Simulation summary

Calculations on AlSiCN (P3m1) (at 600 kelvin) with DFT (r2SCAN) yield a phonon frequency below which 50% of the heat is carried for a grain size of 100 nm of 273 cm^-1 and a phonon frequency below which 90% of the heat is carried for a grain size of 100 nm of 471 cm^-1.
Calculations on TmS2 (110) (P4/nmm) with r²SCAN+rVV10 yield a WF of 4.1 eV.
With DFT (PBEsol), we obtain for W3Se4 (P6_3/m) a lowest q = 0 optical phonon frequency ν_opt (minus sign if imaginary) of 47.44 cm^-1.
In experiments on LiF (Fm-3m), the bulk modulus is 65 GPa. Calculations on rock-salt LiF with DFT (r2SCAN) yield a bulk modulus K of 78 GPa.
With DFT (r2SCAN), we obtain for Ca5Al4 (C2/m) a formation enthalpy of -0.2 eV per atom.
With DFT (r2SCAN), we obtain for HoCrB4 (Pbam) an average volume of holmium atoms by Bader partitioning of 13.1 Å3, an average volume of chromium atoms by Bader partitioning of 9.4 Å3 and an average volume of boron atoms by Bader partitioning of 9.0 Å3.
Calculations on SnSbSe2 (P2_1/m) with r²SCAN+rVV10 (remark: has imaginary modes; without LO-TO splitting) yield a maximum zone-center phonon frequency (no LO-TO splitting) of 207 cm^-1.
With DFT (r2SCAN), we obtain for SmDyEr2N4 (P2/m) (remark: 4f levels left out) an energy above hull (E_hull) of 17 meV/atom and a mass per unit volume of 9.95 g/cm³.